Calculations on La2C (R-3m) with r2SCAN+rVV10 yield an energy above hull (E_hull) of 0.0 meV per atom, a cohesive energy of 5.61 eV/atom, a DOS at EF of 0.60 per eV per atom, an unrenormalized Sommerfeld coefficient γ0 of 4.23 mJ/(mol K²) and a theoretical density of 5.80 g/cc. With DFT-r2SCAN, we obtain for orthorhombic intermetallic EuCuIn4 (No. 63) an energy above hull (E_hull) of 0.0 meV per atom, a cohesive energy of 2.98 eV/atom, a DOS at EF of 0.34 per eV per atom, an unrenormalized Sommerfeld coefficient γ0 of 4.86 mJ/(mol K²) and a theoretical density of 7.96 g/cc. With DFT-r2SCAN, we obtain for Ca3Ni4As4 (Immm) an energy above hull (E_hull) of 1 meV per atom, a cohesive energy of 4.13 eV/atom, a DOS at EF of 0.53 per eV per atom, an unrenormalized Sommerfeld coefficient γ0 of 13.8 mJ/(mol K²) and a theoretical density of 5.59 g/cc. With DFT-r2SCAN, we obtain for rhombohedral CGe6La12 (No. 148) an energy above hull (E_hull) of 73 meV per atom, a cohesive energy of 4.80 eV/atom, a DOS at EF of 0.90 per eV per atom, an unrenormalized Sommerfeld coefficient γ0 of 40.1 mJ/(mol K²) and a theoretical density of 5.98 g/cc. Calculations on θ-NTa with DFT-r2SCAN yield an energy above hull (E_hull) of 22 meV per atom, a cohesive energy of 7.71 eV/atom, a DOS at EF of 0.03 per eV per atom, an unrenormalized Sommerfeld coefficient γ0 of 0.12 mJ/(mol K²), a theoretical density of 15.03 g/cc and a formation energy with SOC of -1.332 eV/atom. Experiment gives NTa (hexagonal) a formation enthalpy of -252.5 kJ/mol. Experiment gives NTa (hexagonal, P-62m) a cohesive energy of 7.8 eV per atom (atomization enthalpy at 298 K, thermochemical cycle) and a density of 14.1 g/cm³ (directly measured, not X-ray density). Calculations on monoclinic ClI5Tl5 (No. 12) with r2SCAN+rVV10 yield an energy above hull (E_hull) of 73 meV per atom, a cohesive energy of 2.53 eV/atom, a DOS at EF of 0.34 per eV per atom, an unrenormalized Sommerfeld coefficient γ0 of 8.9 mJ/(mol K²), a theoretical density of 6.34 g/cc and a formation energy with SOC of -0.612 eV/atom. Calculations on trigonal lithium zirconium arsenide (Li2ZrAs2) (No. 164) with DFT-r2SCAN yield an energy above hull (E_hull) of 0.0 meV per atom, a cohesive energy of 3.95 eV/atom, a DOS at EF of 0.05 per eV per atom, an unrenormalized Sommerfeld coefficient γ0 of 0.65 mJ/(mol K²) and a theoretical density of 4.54 g/cc. Calculations on monoclinic AsSbSc4Te2 (No. 10) with DFT-r2SCAN yield an energy above hull (E_hull) of 48 meV per atom, a cohesive energy of 4.62 eV/atom, a DOS at EF of 0.52 per eV per atom, an unrenormalized Sommerfeld coefficient γ0 of 9.76 mJ/(mol K²), a theoretical density of 5.40 g/cc and a formation energy with SOC of -1.356 eV/atom. With DFT-r2SCAN, we obtain for orthorhombic intermetallic Cu5ZnGaAl2 (No. 36) an energy above hull (E_hull) of 111 meV per atom, a cohesive energy of 3.52 eV/atom, a DOS at EF of 0.28 per eV per atom, an unrenormalized Sommerfeld coefficient γ0 of 5.94 mJ/(mol K²) and a theoretical density of 6.94 g/cc. With r2SCAN+rVV10, we obtain for orthorhombic Ag2BaSbSe4 (No. 23) an energy above hull (E_hull) of 91 meV per atom, a cohesive energy of 3.45 eV/atom, a DOS at EF of 0.20 per eV per atom, an unrenormalized Sommerfeld coefficient γ0 of 3.76 mJ/(mol K²), a theoretical density of 5.83 g/cc and a formation energy with SOC of -0.680 eV/atom. Calculations on tetragonal intermetallic FeNiGa2 (No. 123) with DFT-r2SCAN yield an energy above hull (E_hull) of 112 meV per atom, a cohesive energy of 3.95 eV/atom, a DOS at EF of 0.44 per eV per atom, an unrenormalized Sommerfeld coefficient γ0 of 4.16 mJ/(mol K²) and a theoretical density of 8.47 g/cc. Calculations on monoclinic zirconium cobalt palladium arsenide (Zr4CoPdAs2) (No. 6) with DFT-r2SCAN yield an energy above hull (E_hull) of 62 meV per atom, a cohesive energy of 5.55 eV/atom, a DOS at EF of 0.54 per eV per atom, an unrenormalized Sommerfeld coefficient γ0 of 10.24 mJ/(mol K²) and a theoretical density of 7.66 g/cc. Calculations on trigonal intermetallic La6Co2Ni (No. 162) with r2SCAN+rVV10 yield an energy above hull (E_hull) of 123 meV per atom, a cohesive energy of 4.45 eV/atom, a DOS at EF of 0.90 per eV per atom, an unrenormalized Sommerfeld coefficient γ0 of 19.08 mJ/(mol K²) and a theoretical density of 6.07 g/cc. Calculations on trigonal intermetallic Ca2Pd4InSn (No. 164) with DFT-r2SCAN yield an energy above hull (E_hull) of 27 meV per atom, a cohesive energy of 4.01 eV/atom, a DOS at EF of 0.45 per eV per atom, an unrenormalized Sommerfeld coefficient γ0 of 8.48 mJ/(mol K²), a theoretical density of 7.42 g/cc and a formation energy with SOC of -0.732 eV/atom. Calculations on hexagonal intermetallic YCo4Ga (No. 191) with DFT-r2SCAN yield an energy above hull (E_hull) of 23 meV per atom, a cohesive energy of 4.54 eV/atom, a DOS at EF of 0.69 per eV per atom, an unrenormalized Sommerfeld coefficient γ0 of 9.78 mJ/(mol K²) and a theoretical density of 7.62 g/cc. Calculations on Mg3ZrRh4 (P4/mmm) with DFT-r2SCAN yield an energy above hull (E_hull) of 0.0 meV per atom, a cohesive energy of 4.78 eV/atom, a DOS at EF of 0.36 per eV per atom, an unrenormalized Sommerfeld coefficient γ0 of 6.72 mJ/(mol K²) and a theoretical density of 7.75 g/cc. With DFT-r2SCAN, we obtain for orthorhombic intermetallic SrNi2In3 (No. 63) an energy above hull (E_hull) of 77 meV per atom, a cohesive energy of 3.36 eV/atom, a DOS at EF of 0.57 per eV per atom, an unrenormalized Sommerfeld coefficient γ0 of 8.10 mJ/(mol K²) and a theoretical density of 7.18 g/cc. Calculations on hexagonal intermetallic ThBeSn (No. 194) with DFT-r2SCAN yield an energy above hull (E_hull) of 0.0 meV per atom, a cohesive energy of 4.81 eV/atom, a DOS at EF of 0.19 per eV per atom, an unrenormalized Sommerfeld coefficient γ0 of 1.32 mJ/(mol K²), a theoretical density of 8.82 g/cc and a formation energy with SOC of -0.480 eV/atom. With DFT-r2SCAN, we obtain for Mn6NiGaN2 (Fm-3m) an energy above hull (E_hull) of 23 meV per atom, a cohesive energy of 4.04 eV/atom, a DOS at EF of 0.28 per eV per atom, an unrenormalized Sommerfeld coefficient γ0 of 6.7 mJ/(mol K²) and a theoretical density of 6.67 g/cc. Calculations on orthorhombic intermetallic LaRhSn2 (No. 63) with DFT-r2SCAN yield an energy above hull (E_hull) of 0.0 meV per atom, a cohesive energy of 4.82 eV/atom, a DOS at EF of 0.45 per eV per atom, an unrenormalized Sommerfeld coefficient γ0 of 4.20 mJ/(mol K²), a theoretical density of 7.98 g/cc and a formation energy with SOC of -0.841 eV/atom. With DFT-r2SCAN, we obtain for orthorhombic intermetallic Co2Pd6Cu (No. 69) an energy above hull (E_hull) of 5 meV per atom, a cohesive energy of 4.26 eV/atom, a DOS at EF of 0.50 per eV per atom, an unrenormalized Sommerfeld coefficient γ0 of 10.71 mJ/(mol K²) and a theoretical density of 10.88 g/cc. With DFT-r2SCAN, we obtain for orthorhombic calcium copper germanide (Ca3Cu2Ge3) (No. 63) an energy above hull (E_hull) of 21 meV per atom, a cohesive energy of 3.77 eV/atom, a DOS at EF of 0.37 per eV per atom, an unrenormalized Sommerfeld coefficient γ0 of 6.88 mJ/(mol K²) and a theoretical density of 4.74 g/cc. Calculations on monoclinic intermetallic Ca6ZnIn3 (No. 11) with DFT-r2SCAN yield an energy above hull (E_hull) of 38 meV per atom, a cohesive energy of 2.54 eV/atom, a DOS at EF of 0.33 per eV per atom, an unrenormalized Sommerfeld coefficient γ0 of 7.8 mJ/(mol K²) and a theoretical density of 3.68 g/cc. Calculations on orthorhombic intermetallic SrZnInGa2 (No. 44) with DFT-r2SCAN yield an energy above hull (E_hull) of 20 meV per atom, a cohesive energy of 2.70 eV/atom, a DOS at EF of 0.24 per eV per atom, an unrenormalized Sommerfeld coefficient γ0 of 2.80 mJ/(mol K²) and a theoretical density of 6.10 g/cc.